First-principles data

Formula	Space group	System	Method	Remark	Result
MoLa$_2$O$_6$	#121	(101) surface	band alignment in G0W0 (on r2SCAN's bands)	about 0.5 eV more on a face of like energy	ionisation energy of the most stable surface (G₀W₀) 7.05 eV; surface electron affinity from one-shot GW 1.26 eV
GaZnAgS$_3$	#8	(010) surface	band alignment in G0W0 (on r2SCAN's bands)	-	ionisation energy of the most stable surface (G₀W₀) 6.54 eV; surface electron affinity from one-shot GW 4.39 eV
rhombohedral Bi2Se3	R-3m	(0001) surface	band alignment in G0W0 (on r2SCAN's bands)	-	ionisation energy of the most stable surface (G₀W₀) 6.31 eV; surface electron affinity from one-shot GW 5.40 eV
ZnCN2	I-42d	(110) surface	G0W0 from r2SCAN, with the vacuum from r2SCAN	-	ionisation energy of the most stable surface (G₀W₀) 8.27 eV; electron affinity χ of the lowest-energy surface from G_0W_0 2.64 eV